Simulation summary

Within r²SCAN+rVV10, harmonic, PaCsSe₃ in Pm3̄m (element: Cs) is found to have a ratio of the frequencies just above and just below the lowest phonon gap in r2SCAN (1 for a gapless spectrum) of 1.3, a zero-point vibrational energy (ZPVE) from the r2SCAN meta-GGA of 18.6 meV per atom, a S_vib(298 K, r2SCAN) of 237.5 J/(mol K), a r2SCAN octahedral tilt mode frequency (negative if imaginary) of 29 1/cm, a Cs phonon band center from r2SCAN of 55 1/cm and an average force constant of the Cs atoms from the r2SCAN meta-GGA of 24 N/m.
As measured, Mg2Ge (Fm-3m) has a standard entropy of 20.67 cal/(mol K) (298 K). Within r²SCAN, harmonic, Mg2Ge in Pnma (element: Ge) is found to have a ratio of the frequencies just above and just below the lowest phonon gap in r2SCAN (1 for a gapless spectrum) of 1, a zero-point vibrational energy (ZPVE) from the r2SCAN meta-GGA of 33.1 meV per atom, a S_vib(298 K, r2SCAN) of 95.7 J/(mol K), a Ge phonon band center from r2SCAN of 134 1/cm, an average force constant of the Ge atoms from the r2SCAN meta-GGA of 91 N/m and a square root of the one-axis MSD of germanium atoms at 0 K calculated with the r²SCAN functional of 0.0458 Å.
Within r²SCAN, harmonic, ReGdH₉ in P6̄m2 (element: H) is found to have a ratio of the frequencies just above and just below the lowest phonon gap in r2SCAN (1 for a gapless spectrum) of 1.53, a zero-point vibrational energy (ZPVE) from the r2SCAN meta-GGA of 174.8 meV per atom, a S_vib(298 K, r2SCAN) of 124 J/(mol K), a H phonon band center from r2SCAN of 1126 1/cm, an average force constant of the H atoms from the r2SCAN meta-GGA of 92 N/m and a square root of the one-axis MSD of hydrogen atoms at 0 K calculated with the r²SCAN functional of 0.1416 Å.
Within r²SCAN, harmonic, Pt₄Sr₄GeP₃ in R3 is found to have a ratio of the frequencies just above and just below the lowest phonon gap in r2SCAN (1 for a gapless spectrum) of 1.08, a zero-point vibrational energy (ZPVE) from the r2SCAN meta-GGA of 29.3 meV per atom and a S_vib(298 K, r2SCAN) of 450 J/(mol K).
Within r²SCAN, harmonic, Sn₃InAu₂ in Pn3̄m is found to have a ratio of the frequencies just above and just below the lowest phonon gap in r2SCAN (1 for a gapless spectrum) of 1, a zero-point vibrational energy (ZPVE) from the r2SCAN meta-GGA of 15.9 meV per atom and a S_vib(298 K, r2SCAN) of 301.8 J/(mol K).
Within r²SCAN+rVV10, harmonic, KP₈ in P1 is found to have a ratio of the frequencies just above and just below the lowest phonon gap in r2SCAN (1 for a gapless spectrum) of 1.29, a zero-point vibrational energy (ZPVE) from the r2SCAN meta-GGA of 49.0 meV per atom and a S_vib(298 K, r2SCAN) of 249.3 J/(mol K).
rhodium ditelluride (RhTe2) in Pa3̄ (element: Te) was studied in r²SCAN+rVV10, harmonic, where its ratio of the frequencies just above and just below the lowest phonon gap in r2SCAN (1 for a gapless spectrum) equals 1, its zero-point vibrational energy (ZPVE) from the r2SCAN meta-GGA equals 24.8 meV per atom, its S_vib(298 K, r2SCAN) equals 114.3 J/(mol K), its Te phonon band center from r2SCAN equals 125 1/cm, its average force constant of the Te atoms from the r2SCAN meta-GGA equals 130 N/m and its square root of the one-axis MSD of tellurium atoms at 0 K calculated with the r²SCAN functional equals 0.035 Å.
NiYSi in P6̄m2 was studied in r²SCAN, harmonic, where its ratio of the frequencies just above and just below the lowest phonon gap in r2SCAN (1 for a gapless spectrum) equals 1.27, its zero-point vibrational energy (ZPVE) from the r2SCAN meta-GGA equals 35.3 meV per atom and its S_vib(298 K, r2SCAN) equals 93.6 J/(mol K).